Crystal & Symmetry & Functional & Imaginary part of the interband dielectric function at 3 eV & Imaginary part of the interband dielectric function at 5 eV \\
\hline
Sc3Ag3Ge2Si & P-62m & r2SCAN & 17 & 8.8 \\